{"compound": "half-Heusler ZrIrAs", "space_group": "F-43m, No. 216", "method": "the RPA on a second structure type (on r2SCAN's orbitals)", "RPA total energy of the ZrBeSi-type polymorph relative to this structure [meV atom⁻¹]": 231}